Calculated properties

* ScZn11Ga in C2/m: r²SCAN resistivity times mean free path along worst axis 17.7 ×10⁻¹⁶ Ω m²